crystal & space group & system & method & result \\
\hline
rhombohedral SrPbTe2 & R-3m & - & r2SCAN+rVV10 & electron effective mass 0.28 m_e \\
monoclinic Cr2OSe & P2_1/m & - & r²SCAN & energy above hull 166 meV/atom; cohesive energy 4.30 eV/atom; density 5.39 g/cm³ \\
orthorhombic Hg2P3Br & Pbcn & - & r²SCAN & energy above hull 0.0 meV/atom; cohesive energy 2.29 eV/atom; density 6.63 g/cm³; formation energy with spin-orbit coupling -0.235 eV/atom \\
Y2Ni3GaSn4 & P-4m2 & - & r²SCAN & reflectance (450 nm) 46 %; reflectance (550 nm) 49 %; reflectance (633 nm) 54 %; reflectance (650 nm) 55 % \\
orthorhombic Ba3Gd2P4S16 & Pbcn & with r2SCAN cell and atomic positions & r2SCANh & theoretical band gap 3.36 eV \\
rhombohedral NaB2NbO6 & R-3 & - & PBEsol & bulk modulus 57 GPa \\
trigonal VWTaC3 & P3m1 & - & r2SCAN+SOC & volume 10.2 Å³/atom \\
cubic Ba2YAuO6 & Fm-3m & p-type carriers & r2SCAN + spin-orbit coupling & highest power factor over relaxation time (300 K) 15 ×10¹⁰ W/(m K² s); highest power factor over relaxation time (600 K) 24 ×10¹⁰ W/(m K² s); highest power factor over relaxation time (900 K) 30 ×10¹⁰ W/(m K² s) \\